{"formula": "Zr2CrRh", "sg": "Cmmm", "xc": "GGA-PBEsol", "volume of the unit cell (16 atoms) [Å³]": 268.0, "volume per atom [Å³]": 16.75}
{"formula": "Fe2Ni6Pt", "sg": "C2/m", "xc": "r2SCAN meta-GGA", "volume of the conventional unit cell (Z = 2) [Å³]": 205.9}
{"formula": "Ti2WP2", "sg": "P4/mbm", "xc": "r²SCAN-L", "volume of the unit cell (10 atoms) [Å³]": 142.1}
{"formula": "IrIn2", "sg": "I4/mcm", "xc": "PET-OMat-S (machine-learned potential)", "unit cell volume (12 atoms) [Å³]": 251.0}
{"formula": "V3Si", "sg": "I-42m", "xc": "r2SCAN meta-GGA", "cell volume (32 atoms) [Å³]": 421.9}
{"formula": "Ba2Ni3PdP8", "sg": "P-4m2", "xc": "r2SCAN meta-GGA", "unit cell volume (Z = 1) [Å³]": 253.4, "volume per atom [Å³]": 18.10}
{"formula": "Sc2InAlN4", "sg": "R-3m", "xc": "GGA-PBE", "volume of the conventional unit cell (hexagonal axes) [Å³]": 269.5, "number of formula units Z": 3}
{"formula": "CaHfSi2O7", "sg": "C2", "xc": "r²SCAN+D3(BJ)", "unit-cell volume [Å³]": 268.6, "number of formula units Z": 2}
{"formula": "LiIO3", "sg": "Pmn21", "xc": "GGA-PBEsol", "volume of the conventional unit cell (10 atoms) [Å³]": 145.6, "volume per atom [Å³]": 14.56}
{"formula": "Mn3InAl5", "sg": "P4/nmm", "xc": "r2SCAN meta-GGA", "conventional cell volume (36 atoms) [Å³]": 549.4}
{"formula": "CsAlSe2", "sg": "Fd-3m", "xc": "WC", "volume of the unit cell (32 atoms) [Å³]": 1227}
{"formula": "zinc-blende GaP", "sg": "F-43m", "xc": "GGA-PBE", "unit-cell volume (8 atoms) [Å³]": 167.1, "volume per atom [Å³]": 20.89}
{"formula": "CaZrNi2Sb2", "sg": "P-4m2", "xc": "GGA-PBE", "volume of the unit cell [Å³]": 122.8, "number of formula units Z": 1, "volume per atom [Å³]": 20.46}
{"formula": "InGa4P5", "sg": "Cm", "xc": "GGA-PBEsol", "cell volume V [Å³]": 421.3, "number of formula units Z": 2, "volume per atom [Å³]": 21.06}
{"formula": "ordered In0.75Ga0.25As", "sg": "P3m1", "xc": "GGA-PBE", "unit-cell volume [Å³]": 225.3, "number of atoms in the cell": 8}
{"formula": "RuPt3GeSi3", "sg": "Pm", "xc": "GGA-PBE", "cell volume [Å³]": 122.4, "number of atoms in the cell": 8}